Calculated properties

## geikielite (MgTiO₃), -4.5% uniaxial strain along [0001], other dimensions held
HSE06+BSE results
binding energy of the lowest direct exciton: 0.921 eV
energy of the lowest bright exciton: 4.525 eV
refractive index at 589 nm with excitons: 2.240
observed: unstrained MgTiO3 (geikielite (hexagonal), R-3): refractive index 2.19 (mean index)

## orthorhombic ScZrIr₂Ga₄ (No. 38)
r2SCAN results
unscreened plasma energy of free electrons: 4.09 eV
least unscreened plasma energy over polarisations: 3.08 eV
lowest plasmon: 17.86 eV
plasmonic quality −ε1/ε2 at 633 nm: 0.12
sunlight absorbed by an opaque piece: 43 %
daylight through a 10 nm film: 28 %

## rhombohedral AuRhS₂ (No. 166), at 600 K
r2SCAN results
frequency below which heat is carried in 100 nm grains (50%): 105 cm-1
frequency below which heat is carried in 100 nm grains (90%): 195 cm-1

## cubic CoIr₃ (No. 221)
PBEsol+DMFT results
calculated band gap: 0.00 eV